DFT results

## Sc3Sb2Te in P63/mmc
r2SCAN+rVV10 results
ρ: 5.55 g/cm3
ΔE vs. competing phases: -3 meV/atom
E_coh per atom: 4.70 eV per atom
electronic density of states at the Fermi level N(EF): 0.37 per eV per atom

## Cd4HgS4Te in Imm2
PET-OMAD-S (machine-learned potential) results
atomic volume: 26.6 Å^3/atom

## Li5AsS4Br2 in Amm2
r2SCAN+SOC results
SOC-induced valence-band spin splitting: 2 meV
CB spin splitting: 0.00 meV

## Ru(0001) [P63/mmc] covered by YGe3(010) [Cmcm], coincidence cell 2
r2SCAN+rVV10 results
work of separation W_sep: 4.21 J m⁻²
shortest interatomic distance across the interface: 2.48 angstrom
V_CPD: -0.161 eV